## IrSb [P63/mmc]
HSE06 results
cell volume V (Z = 2): 76.87 Å³
volume per atom: 19.22 Å³

## SnZrSrBaO$_{6}$ [#216]
r²SCAN results
cell volume V (40 atoms): 565.5 Å³
volume per atom: 14.14 Å³

## LaSbS$_{3}$ [#62]
r²SCAN results
conventional cell volume: 475.0 Å³
number of formula units Z: 4

## Pb$_{3}$Pa [#221]
r²SCAN results
volume of the unit cell: 112.4 Å³
number of formula units Z: 1

## HgHCO$_{3}$ [#2]
HSE06+D3 results
cell volume: 161.0 Å³
number of atoms in the cell: 12

## chalcopyrite silver gallium sulfide [#122]
r²SCAN+rVV10 results
cell volume V (Z = 4): 339.4 Å³

## Ni$_{3}$EuSm$_{4}$C [#11]
r²SCAN results
cell volume (Z = 2): 409.1 Å³

## NbHf$_{3}$C$_{2}$N$_{2}$ [#187]
r²SCAN results
cell volume: 94.47 Å³
number of formula units Z: 1

## In3PAsSb [Pm]
LDA results
cell volume (12 atoms): 344.0 Å³

## CrYO$_{4}$F [#12]
r²SCAN results
volume of the unit cell (Z = 4): 418.0 Å³
volume per atom: 14.93 Å³

## Cd$_{3}$BeO$_{4}$ [#121]
GGA-PBEsol results
cell volume V (16 atoms): 210.5 Å³

## Ba3Sr5Si16 [Pm]
GGA-PBEsol results
volume of the unit cell: 623.6 Å³
number of atoms in the cell: 24

## Al$_{2}$Zr$_{5}$Ge$_{3}$ [#166]
LDA results
conventional cell volume (hexagonal axes): 607.0 Å³
number of formula units Z: 3

## MgZr(PO$_{4}$)$_{2}$·4H$_{2}$O [#2]
r²SCAN results
cell volume V: 471.4 Å³
number of formula units Z: 2
volume per atom: 9.820 Å³

## defect chalcopyrite zinc aluminum telluride
r²SCAN results
unit cell volume (Z = 2): 434.8 Å³

## rhombohedral neodymium oxyfluoride [#166]
CHGNet 0.3.0+D3(BJ) (machine-learned potential) results
cell volume (hexagonal axes): 268.8 Å³
number of atoms in the cell: 18

## Zr$_{2}$HfSe$_{3}$Te$_{3}$ [#157]
vdW-DF3-opt1 results
conventional cell volume: 244.0 Å³
number of formula units Z: 1
volume per atom: 27.11 Å³

## silver carbonate (Ag$_{2}$CO$_{3}$) [#15]
PET-OMat-S (machine-learned potential) results
cell volume V: 352.2 Å³
number of formula units Z: 4

## MoHf$_{2}$O$_{7}$ [#2]
r²SCAN+rVV10 results
unit cell volume: 975.2 Å³
number of formula units Z: 8

## Nb$_{2}$ScSi$_{2}$ [#127]
r²SCAN results
volume of the conventional unit cell: 164.4 Å³
number of atoms in the cell: 10
volume per atom: 16.44 Å³

## SiO2 [P6222]
r²SCAN results
unit-cell volume: 123.0 Å³
number of formula units Z: 3

## Ti3Nb [Pm-3m]
rev-vdW-DF2 results
unit-cell volume (4 atoms): 69.34 Å³
volume per atom: 17.33 Å³

## Pd$_{2}$PtMg$_{3}$ [#123]
r²SCAN+SOC results
volume of the conventional unit cell (Z = 1): 93.35 Å³

## AlGa$_{2}$InAs$_{4}$ [#82]
SOGGA results
unit-cell volume: 380.2 Å³
number of formula units Z: 2

## Al$_{2}$Ni$_{4}$TiSc [#123]
GGA-PBEsol results
volume of the unit cell (8 atoms): 103.0 Å³
volume per atom: 12.88 Å³

## Bi$_{2}$LaO$_{4}$Cl [#123]
MACE-MPA-0 (machine-learned potential) results
unit-cell volume: 148.0 Å³
number of formula units Z: 1

## bismuth pyrotitanate (Bi$_{2}$Ti$_{2}$O$_{7}$) [#122]
GGA-PBEsol results
conventional cell volume (44 atoms): 559.2 Å³

## Al$_{2}$SiO$_{5}$ [#59]
HSE06 results
unit cell volume (16 atoms): 148.2 Å³

## TaNiGa2 [P4/mmm]
AM05 results
unit cell volume (4 atoms): 55.93 Å³
volume per atom: 13.98 Å³

## orthorhombic strontium plumbate [#62]
HSE06 results
cell volume V (Z = 4): 291.2 Å³

## CoNi3Se4 [P-43m]
GGA-PBEsol results
conventional cell volume: 141.7 Å³
number of atoms in the cell: 8

## AlNaSe$_{2}$ [#122]
r²SCAN+rVV10 results
cell volume: 409.6 Å³
number of formula units Z: 4